DFT results

| Compound | Symmetry | Case | Functional | Remark | Result |
|---|---|---|---|---|---|
| monoclinic Ba2Sr5B4S13 | C2/c | - | DFT-r2SCAN | - | electron mass parallel to the c-axis 2.6 m0; effective mass of electrons along the crystallographic a axis 3.5 m0; electron effective mass along b 11 m0 |
| Rb3CeBi3S8 | R-3m | - | r2SCAN+rVV10 | - | EFG tensor eigenvalue V_zz for Bi -4.57 ×10²¹ V/m²; η_Q(Bi) 0.93; absolute value of the nuclear quadrupole coupling constant of bismuth 46.6 MHz; highest zero-field quadrupole resonance frequency of the Bi nuclei 7.20 MHz |
| calcium ferrite-type MgAl2O4 | - | conduction electrons | r2SCAN + SOC | - | Seebeck coefficient S at room temperature and doping concentration 1e+18 cm⁻³ -373 μV/K; Seebeck coefficient S at room temperature and doping concentration 1e+19 cm⁻³ -186 μV/K; Seebeck coefficient S at room temperature and doping concentration 1e+20 cm⁻³ -54 μV/K |
| orthorhombic RhCu4Al7 | Cmm2 | at 16 GPa | DFT (LDA) | - | density of states within about 0.4 eV of the Fermi energy 0.299 states/eV per atom |
| Ga3Al2P3Sb2 | Imm2 | (100) surface, 6.1 Å film | SevenNet-0 (machine-learned potential) | - | surface energy 0.6 J/m² |
| monoclinic C7H7CaNO6 | C2/c | holes in the valence band | r2SCAN + SOC | The holes are so heavy that they may hop rather than move in bands, which the calculation assumes | Seebeck coefficient S at T = 900 K and doping concentration 1e+18 cm⁻³ 842 μV/K; Seebeck coefficient S at T = 900 K and doping concentration 1e+19 cm⁻³ 644 μV/K; Seebeck coefficient S at T = 900 K and doping concentration 1e+20 cm⁻³ 446 μV/K; Seebeck coefficient S at T = 900 K and doping concentration 1e+21 cm⁻³ 248 μV/K |
| triclinic K2Cu3RhF12 | P-1 | - | r2SCAN+U | - | nearest-neighbour bond length d(Rh–F) 1.88 Å; nearest-neighbour bond length d(Cu–F) 1.89 Å; nearest-neighbour bond length d(K–F) 2.62 Å |
| orthorhombic Cs2AgSb | Cmcm | - | r2SCAN+rVV10 | - | ΔH_f -0.5 eV atom⁻¹ |